Calculations on orthorhombic ordered ZrNb0.5Ta0.5N2 (space group Pmm2, #25) with AM05 yield an average volume per atom of 11.1 Å³/atom. Calculations on ruthenium-99 Mössbauer spectra of cubic MgTiRuRh (space group F-43m, #216) with r²SCAN yield a Ru IS vs. Ru metal of -0.22 mm/s and an eQV_zz(Ru) of 0.00 mm/s. With r²SCAN, we obtain for orthorhombic Hf2RhIr (space group Cmcm, #63) a C44 of 104 GPa, a C55 of 95.3 GPa and a C66 of 60.2 GPa. Calculations on a free-standing 2D crystal of rhombohedral SiBiTe3 (space group R-3, #148) (1L nanosheet) with LDA yield a CBM effective mass of 0.12 m0. With r²SCAN+rVV10, we obtain for tetragonal Cs2CdSnTe4 (space group I-42m, #121) a modulus of rigidity of 11 GPa and a Young modulus of 27 GPa. With r²SCAN, we obtain for tetragonal EuCo2P2 (space group I4/mmm, #139) a band center ε_3p − E_F of occupied P states of -4.57 eV. With r²SCAN+U, we obtain for tetragonal NiW2O6 (space group P42/mnm, #136) a modulus of rigidity of 101 GPa and a Young modulus of 263 GPa. Calculations on triclinic SeO (selenium monoxide) (space group P1, #1) with r²SCAN+rVV10 yield a calculated energy gap of 1.19 eV. With r²SCAN with HSE06 band edges, we obtain for a zinc monovacancy (V_Zn) in monoclinic ordered Mg0.75Zn0.25O (space group Cm, #8) (at the defect's most favorable μ limit) an E_f(q = +2, E_F = E_VBM) of 3.64 eV, an E_f(q = +1, E_F = E_VBM) of 4.27 eV, an E_f(q = -1, E_F = E_VBM) of 5.62 eV and an E_f(q = -2, E_F = E_VBM) of 8.36 eV. With GGA-PBEsol, we obtain for tetragonal HfSnO4 (space group I-4m2, #119) (biaxially strained by -0.8% in the (110) plane) a lowest optical phonon frequency at Γ (imaginary shown as negative) of 124.0 1/cm, a lattice thermal conductivity at 300 K, averaged over x, y and z of 19.07 W/m·K, a κ_L perpendicular to c at 300 K of 23.38 W/m·K, a c-axis κ_lat at 300 K of 10.44 W/m·K and an average κ_L at 300 K (isotopically pure) of 19.30 W/m·K. With r²SCAN+rVV10, we obtain for a-BiSiTeOx (Bi:Si:Te = 21:10:69) (remark: a learned potential made the glass) a mass density ρ_m of 5.93 g cm⁻³. With r²SCAN+rVV10, we obtain for a bilayer with HgI2 on top of Sb2Te2Se an E_bind of 10.56 meV Å⁻², an interlayer distance d of 3.65 Å and an interface dipole Δ of 0.073 eV.